Simulation summary

Crystal  Space group  Method  Result
dicalcium manganate  #142  r2SCAN+U  zz component of the Ca electric-field-gradient tensor in its principal axis system -3.19 ×10²¹ V/m²; electric field gradient asymmetry η at the calcium nucleus 0.98; Ca quadrupolar coupling magnitude 3.15 MHz; highest-frequency Ca NQR line 0.604 MHz; zz component of the Mn electric-field-gradient tensor in its principal axis system -0.24 ×10²¹ V/m²; electric field gradient asymmetry η at the manganese nucleus 0.00
NbPt9Zn2  #123  DFT (r2SCAN)  zz component of the Nb electric-field-gradient tensor in its principal axis system -0.25 ×10²¹ V/m²; electric field gradient asymmetry η at the niobium nucleus 0.00; Nb quadrupolar coupling magnitude 1.96 MHz; highest-frequency Nb NQR line 0.327 MHz; zz component of the Zn electric-field-gradient tensor in its principal axis system 0.39 ×10²¹ V/m²; electric field gradient asymmetry η at the zinc nucleus 0.00
RbGaZrCl6  #163  r2SCAN+rVV10  zz component of the Cl electric-field-gradient tensor in its principal axis system 4.86 ×10²¹ V/m²; electric field gradient asymmetry η at the chlorine nucleus 0.74; Cl quadrupolar coupling magnitude 9.60 MHz; highest-frequency Cl NQR line 5.22 MHz
Ca6Ge2N  P21/c  DFT (r2SCAN)  zz component of the Ge electric-field-gradient tensor in its principal axis system 4.04 ×10²¹ V/m²; electric field gradient asymmetry η at the germanium nucleus 0.80; Ge quadrupolar coupling magnitude 19.2 MHz; highest-frequency Ge NQR line 3.02 MHz; zz component of the N electric-field-gradient tensor in its principal axis system -0.58 ×10²¹ V/m²; electric field gradient asymmetry η at the nitrogen nucleus 0.78